crystal; symmetry; method; result
K2 P2 Rb2 Zn1; R3m; PET-MAD-S 1.6 (machine-learned potential); "cell volume (hexagonal axes) 759.7 Å³; number of atoms in the cell 21; volume per atom 36.18 Å³"
monoclinic GaAlO₃; C2/m; r²SCAN; "cell volume 200.2 Å³; number of formula units Z 4"
B2 Mg2 Rh5 Ta1; P4/mbm; r²SCAN; cell volume (Z = 2) 266.0 Å³
O6 Pb1 Sn1 Ti2; P4/mmm; PBEsol; "cell volume 119.5 Å³; number of atoms in the cell 10; volume per atom 11.95 Å³"
Cu3 O1 P1 Se3; Cm; r²SCAN; "cell volume 301.7 Å³; number of atoms in the cell 16"
S1 Sb2 Se1 Te1; R3m; PET-OMAD-S+D3(BJ) (machine-learned potential); cell volume (hexagonal axes, 15 atoms) 381.0 Å³
Pd1 Sn4; Ccce; PBEsol; cell volume (Z = 4) 471.2 Å³
Cr3 F12 K2 Li1; R3̄m; PBE+U; cell volume (hexagonal axes, Z = 3) 831.6 Å³
Ba4 Ge3 O10; I4/mmm; r²SCAN; cell volume (Z = 2) 447.7 Å³
PbMo6C3Ge4; R3m; PBEsol; cell volume (hexagonal axes, 42 atoms) 636.7 Å³
C1 Si1 Th3; Cmcm; PBEsol; cell volume (Z = 4) 461.6 Å³
Hf1 O8 W3; P3m1; r²SCAN+U; "cell volume 139.0 Å³; number of atoms in the cell 12; volume per atom 11.58 Å³"